First-principles data

Compound & Space group & Theory & Result \\
\hline
strontium gold germanide Sr$_2$Au$_3$Ge$_5$ & Ibam, orthorhombic & DFT (r2SCAN) & field gradient Vzz (Sr) 2.04 ×10²¹ V/m²; field gradient's asymmetry (Sr) 0.43; quadrupole coupling size (Sr) 15.1 MHz; highest NQR line (Sr) 2.47 MHz \\
YNi2In3 & Cmcm & DFT (r2SCAN) & field gradient Vzz (Y) -8.58 ×10²¹ V/m²; field gradient's asymmetry (Y) 0.43; field gradient Vzz (Ni) -1.87 ×10²¹ V/m²; field gradient's asymmetry (Ni) 0.64; quadrupole coupling size (Ni) 7.32 MHz; highest NQR line (Ni) 3.90 MHz \\
intermetallic Mg$_3$PdIn & C2/m, monoclinic & DFT (r2SCAN) & field gradient Vzz (Pd) 2.27 ×10²¹ V/m²; field gradient's asymmetry (Pd) 0.49; quadrupole coupling size (Pd) 36.3 MHz; highest NQR line (Pd) 10.4 MHz; field gradient Vzz (In) 4.03 ×10²¹ V/m²; field gradient's asymmetry (In) 0.90 \\
Li2FeScO4 & Imma & r²SCAN+U & field gradient Vzz (Fe) -1.24 ×10²¹ V/m²; field gradient's asymmetry (Fe) 0.41; field gradient Vzz (Sc) -1.63 ×10²¹ V/m²; field gradient's asymmetry (Sc) 0.31; quadrupole coupling size (Sc) 8.67 MHz; highest NQR line (Sc) 1.84 MHz \\
intermetallic Ti$_2$Zn$_5$Sn & Pbam, orthorhombic & DFT (r2SCAN) & field gradient Vzz (Ti) -0.08 ×10²¹ V/m²; field gradient's asymmetry (Ti) 0.21; quadrupole coupling size (Ti) 0.504 MHz; highest NQR line (Ti) 0.108 MHz; field gradient Vzz (Sn) 20.5 ×10²¹ V/m²; field gradient's asymmetry (Sn) 0.12 \\
Ce$_2$SeCl$_2$F$_2$ & R$\bar{3}$m, rhombohedral & r²SCAN+rVV10 & field gradient Vzz (F) -4.86 ×10²¹ V/m²; field gradient's asymmetry (F) 0.01 \\
AgCu(SO$_4$)$_2$ & R$\bar{3}$, rhombohedral & r²SCAN+U & field gradient Vzz (S) -2.04 ×10²¹ V/m²; field gradient's asymmetry (S) 0.00; quadrupole coupling size (S) 3.43 MHz; highest NQR line (S) 1.71 MHz \\
intermetallic CaAgZn$_3$ & I4mm, tetragonal & DFT (r2SCAN) & field gradient Vzz (Ca) 1.35 ×10²¹ V/m²; field gradient's asymmetry (Ca) 0.00; quadrupole coupling size (Ca) 1.33 MHz; highest NQR line (Ca) 0.285 MHz; field gradient Vzz (Ag) -4.05 ×10²¹ V/m²; field gradient's asymmetry (Ag) 0.00 \\
intermetallic MgHfZrIn & P4/nmm, tetragonal & DFT (r2SCAN) & field gradient Vzz (In) 13.2 ×10²¹ V/m²; field gradient's asymmetry (In) 0.00; quadrupole coupling size (In) 246 MHz; highest NQR line (In) 41.0 MHz \\
yttrium bismuth tungsten oxide Y$_2$BiWO$_8$ & Cmmm, orthorhombic & DFT (r2SCAN) & field gradient Vzz (Y) -4.86 ×10²¹ V/m²; field gradient's asymmetry (Y) 0.35; field gradient Vzz (Bi) -46.7 ×10²¹ V/m²; field gradient's asymmetry (Bi) 0.39; quadrupole coupling size (Bi) 477 MHz; highest NQR line (Bi) 78.5 MHz \\
CaAg(SeO$_3$)$_2$ & C2/c, monoclinic & DFT (r2SCAN) & field gradient Vzz (Ag) 4.55 ×10²¹ V/m²; field gradient's asymmetry (Ag) 0.65; field gradient Vzz (Ca) -2.93 ×10²¹ V/m²; field gradient's asymmetry (Ca) 0.12; quadrupole coupling size (Ca) 2.89 MHz; highest NQR line (Ca) 0.619 MHz \\
tantalum rhodium indium antimonide Ta$_2$Rh$_2$InSb & I$\bar{4}$2d, tetragonal & DFT (r2SCAN) & field gradient Vzz (In) -1.02 ×10²¹ V/m²; field gradient's asymmetry (In) 0.00; quadrupole coupling size (In) 19.0 MHz; highest NQR line (In) 3.17 MHz; field gradient Vzz (Sb) 1.28 ×10²¹ V/m²; field gradient's asymmetry (Sb) 0.00 \\
Rb2TeF8 & Imm2 & DFT (r2SCAN) & field gradient Vzz (Rb) -6.52 ×10²¹ V/m²; field gradient's asymmetry (Rb) 0.56; quadrupole coupling size (Rb) 21.1 MHz; highest NQR line (Rb) 11.1 MHz; field gradient Vzz (Te) 5.01 ×10²¹ V/m²; field gradient's asymmetry (Te) 0.61 \\
La2NiAgC & P4/mmm & DFT (r2SCAN) & field gradient Vzz (La) -28.4 ×10²¹ V/m²; field gradient's asymmetry (La) 0.18; quadrupole coupling size (La) 141 MHz; highest NQR line (La) 30.2 MHz; field gradient Vzz (Ni) -5.62 ×10²¹ V/m²; field gradient's asymmetry (Ni) 0.00 \\
thallium cerium palladium selenide TlCePdSe$_3$ & P2$_1$/m, monoclinic & r²SCAN+rVV10 & field gradient Vzz (Tl) -3.66 ×10²¹ V/m²; field gradient's asymmetry (Tl) 0.21 \\
MgNiAl & Pnma & DFT (r2SCAN) & field gradient Vzz (Mg) 0.83 ×10²¹ V/m²; field gradient's asymmetry (Mg) 0.03; quadrupole coupling size (Mg) 3.99 MHz; highest NQR line (Mg) 1.20 MHz; field gradient Vzz (Ni) 1.48 ×10²¹ V/m²; field gradient's asymmetry (Ni) 0.97 \\
barium gold phosphide Ba$_2$Au$_2$P & C2/m, monoclinic & r²SCAN+rVV10 & field gradient Vzz (P) -5.34 ×10²¹ V/m² \\
intermetallic HfZr$_2$Pd$_9$ & P4/mmm, tetragonal & DFT (r2SCAN) & field gradient Vzz (Hf) -0.47 ×10²¹ V/m²; field gradient's asymmetry (Hf) 0.00; quadrupole coupling size (Hf) 38.6 MHz; highest NQR line (Hf) 8.26 MHz; field gradient Vzz (Zr) 0.26 ×10²¹ V/m²; field gradient's asymmetry (Zr) 0.00 \\
intermetallic CaMgAg$_4$ & C2/m, monoclinic & DFT (r2SCAN) & field gradient Vzz (Ca) -0.81 ×10²¹ V/m²; field gradient's asymmetry (Ca) 0.07; quadrupole coupling size (Ca) 0.803 MHz; highest NQR line (Ca) 0.172 MHz; field gradient Vzz (Mg) -0.35 ×10²¹ V/m²; field gradient's asymmetry (Mg) 0.96 \\
Mg2PdIn2 & I41/amd & DFT (r2SCAN) & field gradient Vzz (Mg) 1.19 ×10²¹ V/m²; field gradient's asymmetry (Mg) 0.74; quadrupole coupling size (Mg) 5.71 MHz; highest NQR line (Mg) 1.58 MHz; field gradient Vzz (Pd) 2.05 ×10²¹ V/m²; field gradient's asymmetry (Pd) 0.00 \\
intermetallic CaY$_2$Ag & P4mm, tetragonal & DFT (r2SCAN) & field gradient Vzz (Ca) -1.41 ×10²¹ V/m²; field gradient's asymmetry (Ca) 0.00; quadrupole coupling size (Ca) 1.39 MHz; highest NQR line (Ca) 0.298 MHz; field gradient Vzz (Ag) -1.71 ×10²¹ V/m²; field gradient's asymmetry (Ag) 0.00 \\
radium copper chloride Ra$_2$CuCl$_6$ & P2$_1$/c, monoclinic & r²SCAN+U+rVV10 & field gradient Vzz (Ra) 8.82 ×10²¹ V/m²; field gradient's asymmetry (Ra) 0.95; field gradient Vzz (Cu) -15.4 ×10²¹ V/m²; field gradient's asymmetry (Cu) 0.09; quadrupole coupling size (Cu) 81.9 MHz; highest NQR line (Cu) 41.0 MHz \\
Bi2Sn2Te2S3 & P-3m1 & r²SCAN+rVV10 & field gradient Vzz (Bi) -0.26 ×10²¹ V/m²; field gradient's asymmetry (Bi) 0.00; quadrupole coupling size (Bi) 2.63 MHz; highest NQR line (Bi) 0.438 MHz; field gradient Vzz (Sn) 0.46 ×10²¹ V/m²; field gradient's asymmetry (Sn) 0.00 \\
intermetallic Mg$_2$Rh$_2$Al & P4/mbm, tetragonal & DFT (r2SCAN) & field gradient Vzz (Al) 5.64 ×10²¹ V/m²; field gradient's asymmetry (Al) 0.00; quadrupole coupling size (Al) 20.0 MHz; highest NQR line (Al) 6.00 MHz \\
copper iron scandium oxide Cu$_2$FeScO$_4$ & P$\bar{3}$m1, trigonal & r²SCAN+U & field gradient Vzz (Sc) 2.88 ×10²¹ V/m²; field gradient's asymmetry (Sc) 0.00; quadrupole coupling size (Sc) 15.3 MHz; highest NQR line (Sc) 3.29 MHz \\
RbSrSiO3(OH) & P21 & DFT (r2SCAN) & field gradient Vzz (Rb) 5.30 ×10²¹ V/m²; field gradient's asymmetry (Rb) 0.96; quadrupole coupling size (Rb) 17.1 MHz; highest NQR line (Rb) 9.78 MHz; field gradient Vzz (Sr) -7.45 ×10²¹ V/m²; field gradient's asymmetry (Sr) 0.94 \\
intermetallic TiPdCu$_2$Zn & P2$_1$/m, monoclinic & DFT (r2SCAN) & field gradient Vzz (Ti) 2.32 ×10²¹ V/m²; field gradient's asymmetry (Ti) 0.68; quadrupole coupling size (Ti) 13.9 MHz; highest NQR line (Ti) 2.83 MHz; field gradient Vzz (Pd) -4.68 ×10²¹ V/m²; field gradient's asymmetry (Pd) 0.39 \\
C$_2$H$_8$AuClN$_4$S$_2$ & C2/c, monoclinic & r²SCAN+rVV10 & field gradient Vzz (Cl) -1.27 ×10²¹ V/m²; field gradient's asymmetry (Cl) 0.79; quadrupole coupling size (Cl) 2.51 MHz; highest NQR line (Cl) 1.38 MHz \\
Ce6RuBr10 & P-1 & r²SCAN+U & field gradient Vzz (Ru) -22.5 ×10²¹ V/m²; field gradient's asymmetry (Ru) 0.12; quadrupole coupling size (Ru) 250 MHz; highest NQR line (Ru) 74.9 MHz \\
K2UMoO6 & I4/mmm & r²SCAN+U & field gradient Vzz (K) 0.152 ×10²¹ V/m²; field gradient's asymmetry (K) 0.00; quadrupole coupling size (K) 0.221 MHz; highest NQR line (K) 0.111 MHz; field gradient Vzz (Mo) -7.17 ×10²¹ V/m²; field gradient's asymmetry (Mo) 0.00 \\
Tb3Cu4Ge4 & Immm & DFT (r2SCAN) & field gradient Vzz (Cu) -1.74 ×10²¹ V/m²; field gradient's asymmetry (Cu) 0.72; quadrupole coupling size (Cu) 9.25 MHz; highest NQR line (Cu) 5.02 MHz \\
intermetallic Hf$_2$MoSn & P4/mmm, tetragonal & DFT (r2SCAN) & field gradient Vzz (Hf) -2.75 ×10²¹ V/m²; field gradient's asymmetry (Hf) 0.00; quadrupole coupling size (Hf) 224 MHz; highest NQR line (Hf) 47.9 MHz; field gradient Vzz (Mo) 10.1 ×10²¹ V/m²; field gradient's asymmetry (Mo) 0.00 \\